Computed values

With r²SCAN+rVV10, we obtain for AlBN2 (R3m) a cell volume V (hexagonal axes) of 98.16 Å³ and a number of atoms in the cell of 12.
Calculations on In3AlSb4 (Pmm2, orthorhombic) with r²SCAN yield a volume of the conventional unit cell (8 atoms) of 269.0 Å³.
With PET-MAD-S 1.6 (machine-learned potential), we obtain for Cu2GeSe2Te (Imm2) a cell volume (Z = 2) of 278.7 Å³.
Calculations on LuAlO3 (C2/m, monoclinic) with PBE yield a unit cell volume of 234.2 Å³ and a number of atoms in the cell of 20.
With r²SCAN+rVV10, we obtain for beta-BiI (C2/m) a volume of the conventional unit cell of 648.0 Å³ and a number of formula units Z of 8.
Calculations on Cd5S2Se3 (I-4m2, tetragonal) with PBEsol yield a conventional cell volume of 534.0 Å³ and a number of formula units Z of 2.
With PBE, we obtain for AuCuNiSn (Pmn21, orthorhombic) a unit cell volume of 124.8 Å³ and a number of formula units Z of 2.
With PBEsol, we obtain for SnGe2SiO8 (P3, trigonal) a unit cell volume of 221.3 Å³ and a number of atoms in the cell of 12.